DFT results

Compound  Symmetry  Method  Cell volume (18 atoms) [Å³]
orthorhombic TaNb₃Pt₅  Imm2  PBEsol  287.6